Q: What does PBEsol on HSE06 bands + SOC give for holes in InAlN2 in Pmc21?
A: The a-axis conductivity mass at 300 K is 0.47 m0, the m*_cond ∥ b at T = 300 K is 4.5 m0 and the conductivity effective mass along the c axis at 300 K is 3.0 m0.